{"formula": "CaAg2Ge", "sg": "P4/nmm, no. 129", "xc": "r2SCAN", "mean net atomic charge of Ca from Bader analysis [e]": 1.43, "mean net atomic charge of Ag from Bader analysis [e]": -0.26, "mean net atomic charge of Ge from Bader analysis [e]": -0.91}
{"formula": "ordered Ge0.25Si0.75", "sg": "P-4m2, no. 115", "case": "at 600 K", "xc": "r2SCAN", "upper cut-off frequency enclosing 50% of the integrated spectral thermal conductivity κ(ω) [cm⁻¹]": 64, "upper cut-off frequency enclosing 90% of the integrated spectral thermal conductivity κ(ω) [cm⁻¹]": 167}